[DFT-r2SCAN] intermetallic Ti3TaMn2 (P4/mmm): average local spin moment of manganese inside atom-centered spheres = 1.31 μ_B
[DFT-r2SCAN] BaRh5Si3 (barium rhodium silicide) (Cmcm): intraband plasma frequency = 2.71 eV, root-mean-square Fermi velocity = 2.37 ×10⁵ m/s, ρλ = 18.0 ×10⁻¹⁶ Ω m², smallest intraband plasma frequency = 2.21 eV, highest plasma frequency ω_p in any direction = 3.20 eV, resistivity–mean free path product along the best axis = 14.1 ×10⁻¹⁶ Ω m²
[DFT-r2SCAN] intermetallic Mg3PdAg2 (P4/mmm): resistivity temperature coefficient α at 300 K = 0.35 % per K, specific electrical resistance at 77 K = 0.83 μΩ·cm, electrical resistivity ρ at 300 K of a 8 nm wire oriented along the most favourable of the three axes = 13 μΩ·cm, electronic mean free path λ at T = 300 K weighted by contribution to the current = 23 nm, Drude momentum relaxation time at 300 K = 18 fs, κ_e (Wiedemann–Franz, 300 K) = 170 W/m-K
[DFT-HSE06] CdSbP (C2), +1.5% uniaxial strain along [100]: lowest q = 0 optical phonon frequency ν_opt (minus sign if imaginary) = 50.95 cm⁻¹
[r2SCAN+SOC] CsRbThCl6 (cesium rubidium thorium chloride) (P-31c): spin-splitting energy ΔE (VB) = 0.00 meV, α (VB spin splitting) = 0.00 eV Å, magnitude of the conduction-band spin splitting = 0.00 meV, conduction-band spin-splitting coefficient α = 0.00 eV Å
[DFT-r2SCAN] La2Be2O5 (lanthanum beryllium oxide) (C2/c): wavenumber of the highest-lying longitudinal polar phonon = 909 cm⁻¹
[DFT-r2SCAN] PtB (platinum boride) (P-3m1), (0001)-oriented surface, terminated by Pt over B: surface relaxation Δz of the outer Pt atoms (relative to the slab center, outward positive) = -0.07 Å
[DFT-r2SCAN] CaLaB (Cmcm): volumetric mass density = 3.72 g/cm^3
[DFT-r2SCAN] EuGe(BO3)2 (R-3), 151Eu Mössbauer spectrum: Eu Mössbauer isomer shift with respect to EuF3 = -14.0 mm/s, e²qQ for Eu = -17.93 mm/s, electric field gradient V_zz at Eu = -14.3 ×10²¹ V/m², asymmetry parameter η of the Eu EFG tensor = 0.00
[r2SCAN+U] BeMnSi2O6 (C2/c): manganese 3d occupation number per atom = 5.2, VBM-referenced center of mass of the occupied Mn 3d partial DOS = -2.29 eV, silicon 3p occupation number per atom = 0.9, VBM-referenced center of mass of the occupied Si 3p partial DOS = -5.87 eV, oxygen 2p occupation number per atom = 5.2, VBM-referenced center of mass of the occupied O 2p partial DOS = -4.12 eV
[DFT-r2SCAN] Cd2SiS4 (I-42m), in the Hg2SiS4 lattice: mean nearest-neighbour (NN) spacing = 2.249 Å, mean bond length between the Cd site and its 4 nearest neighbours = 2.545 Å
[r2SCAN+rVV10] Bi3InSe6 (bismuth indium selenide) (Cmc21): density-of-states mass of conduction electrons = 1.4 mₑ, 300 K effective density of conduction-band states N_C = 4.1e+19 cm⁻³, CB1–CB2 separation = 0.00 eV, hole effective mass = 1.8 mₑ, hole DOS mass m_dh = 6.4 mₑ, effective density of states for holes at T = 300 K = 4.1e+20 cm⁻³
[r2SCAN+rVV10] MoCd7As16 (molybdenum cadmium arsenide) (I222): volumetric mass density = 5.82 g/cm^3, energy above the lowest-energy combination of other phases = 131 meV per atom, E_coh = 2.70 eV/atom
[DFT-r2SCAN] BaPO3F (P21/c): effective mass m_n* for electrons 2° away from [101] = 0.47 mₑ, b-axis electron effective mass = 0.50 mₑ, effective mass m_n* for electrons 3° away from [10−1] = 0.51 mₑ
[r2SCAN+SOC] Zr2Mn3Al (C2/m): orbital magnetic moment of zirconium with spins along [0.36 −0.09 1] = -0.005 μ_B
[r2SCAN with HSE06 band edges] xenotime YPO4, O_i defect: trap level E_t − E_v (+/0) = 1.07 eV, trap depth E_c − E_t (+/0) = 6.75 eV, trap level E_t − E_v (0/-) = 3.75 eV, trap depth E_c − E_t (0/-) = 4.08 eV, trap level E_t − E_v (-/2-) = 4.72 eV, trap depth E_c − E_t (-/2-) = 3.11 eV